First-principles data

DFT (PBEsol) gives Sb-site Sn in CdSr2AsSb (Cmc2_1, no. 36) (1 in 6) (remark: doubtful) a substitution energy E_sub of 1.17 eV. SOGGA predicts that Al-site Ga (5-fold site) in Al3MgBa2Ge4 (C222, no. 21) (1 in 9) (remark: doubtful: it includes the strain energy of another functional's geometry) has a substitution energy E_sub of -0.08 eV. PET-OMat-S (machine-learned potential) gives Ge-site In (site 3 of 10) in Ge10Si5C (Pm, no. 6) (1 in 20) a substitution energy E_sub of 0.82 eV. r2SCAN meta-GGA gives Al substituting for Pb (site 3 of 3) in Pb3Cd4S5Se2 (P1) (1 in 6) (remark: doubtful: it includes the strain energy of another functional's geometry) a substitution energy E_sub of 0.06 eV. mBEEF predicts that As-site Se in Ga3InP3As (R3m, no. 160) (1 in 4) (remark: doubtful: it includes the strain energy of another functional's geometry) has a substitution energy E_sub of 0.39 eV. DFT (PBEsol) gives vanadium-site Ti in Ru5VTa2 (Pbam, no. 55) (1 in 4) a substitution energy E_sub of -0.61 eV. DFT-LDA gives Pb-site Ga in ZnPbSe2 (P6_3mc, no. 186) (1 in 8) (remark: doubtful: it includes the strain energy of another functional's geometry) a substitution energy E_sub of 0.63 eV. SCAN+rVV10 predicts that In-site Pb (5-fold site) in In2PdIrBa (Cmme, no. 67) (1 in 12) (remark: doubtful: it includes the strain energy of another functional's geometry) has a substitution energy E_sub of 0.27 eV. r2SCAN+SOC gives Ir-site In in CoIrGe4 (P4/mmm, no. 123) (1 in 4) (remark: doubtful: it includes the strain energy of another functional's geometry) a substitution energy E_sub of 2.02 eV. DFT-LDA predicts that Ta-site Ba in ferroelectric lithium tantalate (R3c, no. 161) (1 in 8) (remark: doubtful: it includes the strain energy of another functional's geometry) has a substitution energy E_sub of 10.59 eV. HSE06 hybrid DFT predicts that Fe-site Sn in W2FeLiO8 (C2/c, no. 15) (1 in 4) (remark: not the ground state; doubtful: it includes the strain energy of another functional's geometry) has a substitution energy E_sub of 0.83 eV. DFT (PBEsol) gives Ga-site Al in GaPd5Y (P4/mmm, no. 123) (1 in 4) a substitution energy E_sub of -0.37 eV. HSE06 hybrid DFT gives Se-site N (next to 1 Ga and 3 Ni) in GaNi5Se8 (I-4m2, no. 119) (1 in 16) a substitution energy E_sub of 2.16 eV. PET-MAD-S 1.6 (machine-learned potential) gives Ba substituting for Sr in SrCa2Ga2 (I4/mmm) (1 in 5) a substitution energy E_sub of -0.13 eV. HSE06 hybrid DFT predicts that Zn substituting for Cd in CdGeN2 (I-42d) (1 in 10) (remark: doubtful: it includes the strain energy of another functional's geometry) has a substitution energy E_sub of -0.73 eV. DFT (PBEsol) gives B-site F in AlB2-type titanium diboride (P6/mmm, no. 191) (1 in 16) a substitution energy E_sub of 3.72 eV. r2SCAN meta-GGA predicts that Ag substituting for Si (site 1 of 3) in Fe11Si5 (Pm-3m) (1 in 10) (remark: doubtful: it includes the strain energy of another functional's geometry) has a substitution energy E_sub of 2.65 eV. PET-OMat-S (machine-learned potential) gives W substituting for Nb (next to 2 As and 4 P) in TaNb3As2P2 (P1) (1 in 9) a substitution energy E_sub of 1.38 eV. r2SCAN meta-GGA gives Ti-site Nb in Ti3Se4 (P6_3/m, no. 176) (1 in 12) a substitution energy E_sub of 0.99 eV. DFT-LDA predicts that Ir-site Ag in Al5IrTi (P4/mmm, no. 123) (1 in 4) (remark: doubtful: it includes the strain energy of another functional's geometry) has a substitution energy E_sub of 2.85 eV. r2SCAN meta-GGA predicts that S-site Cl (site 1 of 4) in Zr2Hf3S8Te2 (P-3m1, no. 164) (1 in 32) (remark: doubtful: it includes the strain energy of another functional's geometry) has a substitution energy E_sub of 0.00 eV. r2SCAN meta-GGA gives vanadium-site Pd in Co3V (Pm-3m, no. 221) (1 in 8) a substitution energy E_sub of 2.87 eV. DFT-LDA gives Al substituting for Pd in PdSnSe3 (C2/m) (1 in 6) (remark: doubtful: it includes the strain energy of another functional's geometry) a substitution energy E_sub of -0.42 eV. vdW-DF2 predicts that Ni substituting for Zn (site 4 of 5) in Sr2PtZn7 (C222) (1 in 21) (remark: doubtful: it includes the strain energy of another functional's geometry) has a substitution energy E_sub of 0.02 eV. PET-OMAD-S (machine-learned potential) predicts that Pd substituting for Ag in SrAg3Al2 (P6/mmm) (1 in 18) has a substitution energy E_sub of -1.05 eV. MACE-MPA-0 (machine-learned potential) predicts that Te-site As (4-fold site) in scandium(III) telluride (P-1, no. 2) (1 in 18) has a substitution energy E_sub of 0.91 eV. r2SCAN+rVV10 predicts that Ni substituting for Co in TiCoSi (P-62m) (1 in 9) has a substitution energy E_sub of -0.24 eV. DFT (PBEsol) predicts that Ti substituting for Sb in a sheet of SbBO3 (1 in 6) has a substitution energy E_sub of -2.62 eV. DFT (PBEsol) gives Zn substituting for Pd in PtPdCu6 (P4/mmm) (1 in 4) a substitution energy E_sub of -0.11 eV. HSE06 hybrid DFT gives Hf substituting for Sr (14-fold site) in Sr5Al6 (P-6m2) (1 in 20) (remark: doubtful: it includes the strain energy of another functional's geometry) a substitution energy E_sub of 0.64 eV. MS1 predicts that Ag substituting for Cu (site 2 of 3) in SrCa2Cu9 (C2/m) (1 in 27) (remark: doubtful: it includes the strain energy of another functional's geometry) has a substitution energy E_sub of -0.04 eV. r2SCAN meta-GGA predicts that C-site B in GaFeMn2C (P2/m, no. 10) (1 in 6) has a substitution energy E_sub of 0.11 eV.